DFT results

Crystal & Space group & Method & Result \\
\hline
MgMnVF6 & P42nm & r²SCAN + SOC & magnetic anisotropy constant -0.086 MJ/m³; magnetic anisotropy energy -0.029 meV per magnetic atom; spin magnetisation 0.21 T \\
Ti$_4$CrIr$_3$ & P4/mmm, no. 123 & r²SCAN + SOC & magnetic anisotropy constant 0.035 MJ/m³; magnetic anisotropy energy 0.025 meV per magnetic atom \\
ZrVFe & Imma, no. 74 & r²SCAN + SOC & magnetic anisotropy constant 0.49 MJ/m³; magnetic anisotropy energy 0.072 meV per magnetic atom; spin magnetisation 0.12 T \\
ZrFe$_4$B & P6/mmm, no. 191 & r²SCAN + SOC & magnetic anisotropy constant -0.36 MJ/m³; magnetic anisotropy energy -0.041 meV per magnetic atom; spin magnetisation 1.27 T \\
Hf2VAl & P4/mmm & r²SCAN + SOC & magnetic anisotropy constant 5.99 MJ/m³; magnetic anisotropy energy 2.8 meV per magnetic atom; magnetic anisotropy field 52 T; magnetic hardness parameter 9.56; bound on the energy product 16 kJ/m³; spin magnetisation 0.29 T \\
MgFeInO4 & Imma & r²SCAN + SOC & magnetic anisotropy constant 0.076 MJ/m³; magnetic anisotropy energy 0.039 meV per magnetic atom \\
CrPO4 & Pnma & r²SCAN + SOC & magnetic anisotropy constant 0.037 MJ/m³; magnetic anisotropy energy 0.015 meV per magnetic atom; spin magnetisation 0.54 T \\
AgCrSnS4 & Imma & r²SCAN + SOC & magnetic anisotropy constant 0.021 MJ/m³; magnetic anisotropy energy 0.019 meV per magnetic atom \\
BiRuO$_4$ & C2/c, no. 15 & r²SCAN + SOC & magnetic anisotropy constant 0.77 MJ/m³ \\
SrRhAsO$_6$ & P312, no. 149 & r²SCAN + SOC & magnetic anisotropy constant -5.69 MJ/m³ \\
RbPbMnCl5 & C2/c & r²SCAN + SOC & magnetic anisotropy constant 0.021 MJ/m³; magnetic anisotropy energy 0.034 meV per magnetic atom \\
HfTi4Mn5 & P4/mmm & r²SCAN + SOC & magnetic anisotropy constant 4.75 MJ/m³; magnetic anisotropy energy 0.89 meV per magnetic atom; magnetic anisotropy field 22 T; magnetic hardness parameter 4.43; bound on the energy product 61 kJ/m³; spin magnetisation 0.55 T \\